DFT results

* NaCl-type NdN(100) grown on cubic InP(100): r²SCAN+rVV10 with HSE06 band edges (remark: 4f levels left out) valence band offset ΔE$_{v}$ (positive if lower in InP) -0.0953 eV, conduction band offset ΔE$_{c}$ (positive if lower in InP) -0.982 eV
* Pb5SeS4 (space group I4/mmm): r²SCAN+rVV10 shifted to the HSE06 gap calculated blueshift of the absorption onset from the bandgap 0.21 eV, direct absorption edge (α = 10 μm⁻¹) 1.92 eV, absorption coefficient at 589 nm from direct transitions 14 per μm, limiting efficiency of a 0.5-micrometre-thick solar cell based on the direct absorption spectrum 21.2 %
* LaTi$_{x}$Y$_{1-x}$O$_{3}$ (x = 0.125) (space group Pnma), randomly mixed alloy: r²SCAN+U average titanium–oxygen nearest-neighbour (NN) separation 2.11 Å, average yttrium–oxygen nearest-neighbour (NN) separation 2.26 Å
* Zr3GeB (space group Cmcm): r2SCAN incompressibility 132 GPa
* tetragonal FeCo$_{2}$AlC (space group P4/mmm): LDA net magnetic moment μ 0.14 μB per atom
* MoCu2 (space group I4/mmm): HSE06 Θ$_{D}$ (elastic) 368.9 K
* cubic Ti$_{4}$PdPt$_{3}$Ge$_{4}$ (space group P$\bar{4}$3m): BEEF-vdW formation energy per atom -0.71 eV/atom
* fluorite-type stannic oxide: r²SCAN+D3(BJ)-ATM formation energy per atom -1.64 eV/atom; vs experiment: SnO2 (tetragonal, P42/mnm): formation enthalpy = -2.006 eV/atom (298 K)
* La4Sb2AsTe (space group P2/m): r²SCAN+rVV10 reflectance at 450 nm 34 %, reflectance at 550 nm 34 %, reflectance at 633 nm 33 %, reflectance at 650 nm 33 %
* tetragonal WMnPt$_{2}$ (space group P4/mmm): r2SCAN interband ε$_{2}$ at 3 eV 21, interband ε$_{2}$ at 5 eV 9.4
* hexagonal CaAgP (space group P$\bar{6}$2m): r2SCAN (remark: may be too low, without LO-TO splitting) frequency of the highest phonon mode 295 1/cm
* monoclinic potassium copper phosphate (space group P2$_{1}$): r2SCAN elastic constant C$_{46}$ -10.0 GPa
* Ru2PtNi (space group Cmmm), +1.6% biaxial strain in the (100) plane: vdW-DF3-opt2 volume 13.6 Å3/atom
* monoclinic Ba$_{5}$V$_{5}$O$_{14}$ (space group C2/m): r²SCAN+U electron effective mass at 4° from the a axis 6.2 m_0, electron effective mass along b 7.4 m_0, effective mass of electrons at an angle of 4° to the normal of the ab plane 8.9 m_0
* tetragonal AgCu$_{2}$MnSe$_{4}$ (space group I$\bar{4}$2m): HSE06 calculated bandgap E$_{g}$ for a single spin orientation 3.25 eV
* orthorhombic potassium tetrathioantimonate (space group Cmc2$_{1}$): r²SCAN+rVV10 Debye sound velocity 1.51 km s⁻¹, max. P-wave velocity V$_{P}$ over all directions 4.07 km s⁻¹, minimum sound velocity over all directions 0.48 km s⁻¹, polycrystalline specific acoustic impedance ρv_L 8.4 MRayl, κ$_{min}$ (Cahill, 300 K) 0.35 W/(m·K)
* amorphous Ge$_{23}$Sb$_{29}$Se$_{24}$S$_{24}$ (at.%): r²SCAN with HSE06's shift (remark: a learned potential made the glass) index of refraction at 1550 nm 3.470
* tetragonal ThSiTe (space group I4/mmm): HSE06 calculated band gap including spin-orbit coupling 0.00 eV
* Na3Ag3W2O6F6 (space group R-3), N on O's site, in equilibrium with the phases into which the crystal would decompose: r²SCAN with HSE06 band edges ΔH$_{f}$ (E$_{F}$ = E$_{VBM}$ + E$_{g}$/2) 3.73 eV
* triclinic europium orthoborate (space group P$\bar{1}$): r2SCAN elastic constant C$_{11}$ 229 GPa, elastic constant C$_{12}$ 79.0 GPa, elastic constant C$_{13}$ 71.6 GPa, elastic constant C$_{22}$ 216 GPa, elastic constant C$_{23}$ 51.3 GPa, elastic constant C$_{33}$ 227 GPa
* Ruddlesden-Popper Sr$_{3}$Fe$_{2}$O$_{6}$ (space group I4/mmm): r²SCAN+U square root of the c-axis mean-square displacement (MSD) of Sr at 298 K 0.072 Å, u$_{rms}$,⊥c(Sr, 298 K) 0.081 Å, square root of the c-axis mean-square displacement (MSD) of Fe at 298 K 0.067 Å, u$_{rms}$,⊥c(Fe, 298 K) 0.064 Å, square root of the c-axis mean-square displacement (MSD) of O at 298 K 0.093 Å, u$_{rms}$,⊥c(O, 298 K) 0.090 Å
* Cd6MnO8 (space group Fm-3m): HSE06 calculated energy gap 1.70 eV
* orthorhombic YPdP (space group Pnma): r2SCAN plasma frequency ω$_{p}$ 0.49 eV, Fermi-surface rms average of v$_{F}$ 3.10 ×10⁵ m/s, product of resistivity and mean free path 721 ×10⁻¹⁶ Ω m², ħω_p,min 0.28 eV, maximum plasma energy ħω_p 0.67 eV, resistivity scaling figure of merit ρλ for the best axis 406 ×10⁻¹⁶ Ω m²
* litidionite (KNaCuSi$_{4}$O$_{10}$): r²SCAN and HSE06 static relative permittivity 5.7